Calculated properties

[r2SCAN+rVV10] CaMnO3 in Pm-3m: net magnetisation per formula unit = 0.00 Bohr magnetons
[r2SCAN] Fe2PtNi in I4/mmm: magnetic moment per formula unit = 6.91 μB
[r2SCAN+rVV10] KH2SI in Pmma: magnetic moment = 0.00 μB/formula unit
[PBE+U] Eu6Ru12PdZn4 in Im-3m (remark: another spin order may be lower): magnetic moment = 35.12 μB per formula unit
[r2SCAN+rVV10] Ag2ZnSnS4 in Pc: net magnetisation per formula unit = 0.00 Bohr magnetons
[r2SCAN+rVV10] RuInAs2 in Cmmm: total spin moment per formula unit = 0.00 μB
[r2SCAN] BaInF5 in C2/c: magnetic moment = 0.00 μB/formula unit
[r2SCAN] Nd3Mn3Fe8B4 in P6/mmm (remark: 4f moments left out): total spin moment = 24.72 μB/formula unit
[PBE] KBa4Au5 in Cmcm: total magnetic moment per formula unit = 0.00 μB
[r2SCAN] ZrCo2Ge in Immm (remark: another spin order may be lower): net moment per formula unit = 2.0 μB
[r2SCAN] CsRbCrF6 in Cmcm (remark: another spin order may be lower): total spin moment per formula unit = 2.00 μB
[r2SCAN] Na2CrO4 in Cmcm: magnetic moment = 0.00 μB per formula unit
[PBEsol] FePdPtNi in Pmmm: magnetic moment = 4.66 μB/formula unit
[r2SCAN+rVV10] RbZnAs in P4/nmm: net magnetic moment = 0.00 μB per formula unit
[r2SCAN+rVV10] TiPtZn2 in F-43m: total spin moment = 0.00 μB per formula unit
[PBE+U] K2CoF5 in C2/m: total magnetic moment = 0.00 μB/formula unit
[r2SCAN] Co2Pt4Ga in C2/m: magnetic moment = 4.71 μB per formula unit
[r2SCAN] ScNbMn2 in P4/mmm (remark: another spin order may be lower): total magnetic moment = 4.65 μB per formula unit
[r2SCAN] ScCo16Si15 in R3: magnetic moment per formula unit = 0.99 μB
[r2SCAN+rVV10] CsAgSc2S4 in R-3m: total magnetic moment per formula unit = 0.00 μB
[r2SCAN+U+rVV10] Mn2O3 in C2/m: total magnetic moment = 0.00 μB/formula unit
[r2SCAN] Zr4CuO2 in R-3m: magnetic moment = 0.00 μB per formula unit
[r2SCAN+rVV10] In5SbAs2P2 in C2: magnetic moment per formula unit = 0.00 μB
[PBEsol] δ-TiH2 in Fm-3m: net magnetic moment = 0.00 μB/formula unit
[SCAN0] CuTa2O6 in P-1 (remark: other calculations of this phase find no net moment): magnetic moment = 1.00 μB/formula unit
[r2SCAN] CsPb12 in R-3: magnetic moment per formula unit = 0.00 μB
[r2SCAN+rVV10] Ti(SeO3)2 in P21: total magnetization = 0.00 μB per formula unit
[LDA] La2TiInO6 in R-3 (remark: another spin order may be lower): total spin moment = 1.00 μB/formula unit
[r2SCAN] jacutingaite (HgPt2Se3): net magnetic moment = 0.00 μB per formula unit
[r2SCANh] BiSb3Se6 in P21/m: net magnetic moment = 0.00 μB per formula unit
[PBEsol+U] Ni4TiSnO8 in F-43m (remark: not the ground state): net magnetisation per formula unit = 8.00 Bohr magnetons
[r2SCAN] Cu3MgS8 in R-3: net magnetisation per formula unit = 0.00 Bohr magnetons